Calculated properties

With rev-vdW-DF2, we obtain for PtHfS4 in #12 a volume of the conventional unit cell (12 atoms) of 244.0 Å³.
Calculations on Y2AlLaO6 in #156 with MACE-MPA-0 (machine-learned potential) yield a volume of the conventional unit cell (Z = 1) of 133.2 Å³ and a volume per atom of 13.32 Å³.
Calculations on Nb3As4 in #8 with r²SCAN+rVV10 yield a volume of the conventional unit cell (28 atoms) of 494.5 Å³.
With r2SCAN, we obtain for VTa2PN in #63 a volume of the conventional unit cell of 258.0 Å³ and a number of atoms in the cell of 20.
With PET-OMAD-S+D3(BJ) (machine-learned potential), we obtain for anatase HfO2 a volume of the conventional unit cell of 163.7 Å³ and a number of atoms in the cell of 12.
With PBE, we obtain for LiNO2 in #44 a volume of the conventional unit cell of 85.58 Å³ and a number of atoms in the cell of 8.
With CHGNet 0.3.0 (machine-learned potential), we obtain for hexagonal FeGe in P6/mmm a volume of the conventional unit cell of 86.46 Å³ and a number of atoms in the cell of 6.
Calculations on NiRuFe2 in #10 with SevenNet-l3i5 (machine-learned potential) yield a volume of the conventional unit cell (4 atoms) of 48.06 Å³.